DFT results

Compound	Space group	Theory	Theoretical band gap including spin-orbit coupling [eV]
Ge<sub>3</sub>Sc<sub>8</sub>SiTe<sub>4</sub>	R-3m, rhombohedral	r²SCAN	0.00